compound, symmetry, theory, remark, result
Cr3Rb4Cl10, "I4/mmm, #139", r2SCAN+U+rVV10, -, cell volume (34 atoms) 877.5 Å³
Ga3PdLa3Ge2, "P-62m, #189", DFT-PBEsol, -, cell volume V (9 atoms) 197.3 Å³
InSc2Y2N5, "R3m, #160", PET-OMat-S (machine-learned potential), -, "unit cell volume (hexagonal axes, 30 atoms) 392.4 Å³; volume per atom 13.08 Å³"
monoclinic Sn5Cu6, -, HSE06+D3, -, unit cell volume 741.4 Å³; number of formula units Z 4
copper thiogallate (CuGaS2), "Fdd2, #43", DFT-r2SCAN, -, unit cell volume (32 atoms) 594.9 Å³; volume per atom 18.59 Å³
Ba3Cu2O5, Immm, DFT-r2SCAN, -, conventional cell volume 324.6 Å³; number of atoms in the cell 20
Eu2PbCaSe4, "Pmmm, #47", DFT-r2SCAN, -, unit-cell volume 228.2 Å³; number of atoms in the cell 8
AlPrBaSe4, "P21/m, #11", r2SCAN+rVV10, -, conventional cell volume (14 atoms) 399.4 Å³
FeDySi2, "Immm, #71", DFT-PBE, -, unit cell volume (32 atoms) 525.8 Å³
RuCo2, P-3m1, DFT-PBEsol, not the ground state, unit cell volume 34.44 Å³; number of formula units Z 1; volume per atom 11.48 Å³
ordered Ge0.75Si0.25, "P3m1, #156", Tersoff (force field), -, unit cell volume (8 atoms) 175.5 Å³
Y8C3N, "R-3m, #166", r2SCAN+rVV10, -, "unit-cell volume (hexagonal axes, 36 atoms) 804.2 Å³; volume per atom 22.34 Å³"